DFT results

crystal; symmetry; functional; result; observed
Ni₂CuAl; #47; r2SCAN; "lowest optical phonon at the zone centre (negative if imaginary) 182.3 cm⁻¹; mean linear thermal expansion coefficient at 300 K 11.13 10⁻⁶/K; mean Grüneisen parameter at 300 K 1.838; heat capacity at constant pressure at 300 K 92.76 J/(mol K); entropy at 298.15 K 107.76 J/(mol K)"; -
PtCu3; Pmmm; PET-OMAD-S (machine-learned potential); "lowest optical phonon at the zone centre (negative if imaginary) 102.0 cm⁻¹; mean linear thermal expansion coefficient at 300 K 12.52 10⁻⁶/K; mean Grüneisen parameter at 300 K 2.039; heat capacity at constant pressure at 300 K 97.08 J/(mol K); entropy at 298.15 K 139.60 J/(mol K)"; -
Ir₂B₃; #194; r2SCAN; "lowest optical phonon at the zone centre (negative if imaginary) 75.59 cm⁻¹; heat capacity at constant pressure at 300 K 93.70 J/(mol K)"; -
CaF2; Fm-3m; PET-OMAD-S (machine-learned potential); "lowest optical phonon at the zone centre (negative if imaginary) 250.0 cm⁻¹; mean linear thermal expansion coefficient at 300 K 19.35 10⁻⁶/K; mean Grüneisen parameter at 300 K 1.767; heat capacity at constant pressure at 300 K 67.83 J/(mol K); entropy at 298.15 K 69.48 J/(mol K)"; linear thermal expansion coefficient 19 10⁻⁶/K (fluorite, 273 to 373 K), Grüneisen parameter 1.83, heat capacity 67.03 J/(mol K), standard entropy 68.6 J/(mol K) (fluorite, 298.15 K)
Ca₃S₂Se; #71; r2SCAN; "lowest optical phonon at the zone centre (negative if imaginary) 126.9 cm⁻¹; mean linear thermal expansion coefficient at 300 K 13.12 10⁻⁶/K; mean Grüneisen parameter at 300 K 1.429; heat capacity at constant pressure at 300 K 141.90 J/(mol K); entropy at 298.15 K 181.08 J/(mol K)"; -
stannite Cu2CdSnS4; I-42m; r2SCAN; "lowest optical phonon at the zone centre (negative if imaginary) 59.32 cm⁻¹; mean linear thermal expansion coefficient at 300 K 8.673 10⁻⁶/K; mean Grüneisen parameter at 300 K 1.022; heat capacity at constant pressure at 300 K 185.12 J/(mol K); entropy at 298.15 K 271.84 J/(mol K)"; -
HfTiN₂O; #107; PBEsol; "lowest optical phonon at the zone centre (negative if imaginary) 174.5 cm⁻¹; mean linear thermal expansion coefficient at 300 K 1.280 10⁻⁶/K; mean Grüneisen parameter at 300 K 0.333; heat capacity at constant pressure at 300 K 91.35 J/(mol K); entropy at 298.15 K 93.35 J/(mol K)"; -
Ca₂MgSbAs; #36; r2SCAN; "lowest optical phonon at the zone centre (negative if imaginary) 73.60 cm⁻¹; mean linear thermal expansion coefficient at 300 K 16.01 10⁻⁶/K; mean Grüneisen parameter at 300 K 1.383; heat capacity at constant pressure at 300 K 120.40 J/(mol K); entropy at 298.15 K 176.75 J/(mol K)"; -